First-principles data

compound & space group & theory & total magnetic moment [μB per formula unit] \\
\hline
B$_{4}$Mn$_{4}$Na & P4$_{2}$/n, No. 86 & DFT (r2SCAN) & 8.85 \\